First-principles data

Calculations on BaCa2S3 in P-3m1 with HSE06 hybrid DFT yield an electronic permittivity of 4.49, a refractive index of 2.12, a birefringence of 0.016, a reflectance below the gap of 0.129 and an electronic polarisability of 19.9 Å³ per formula unit.